Simulation summary

- F-43m AlAs(100) on C2/m BiSe2(100): r2SCAN+rVV10 ideal work of separation 1.57 J/m², closest atomic contact across the interface 2.42 angstrom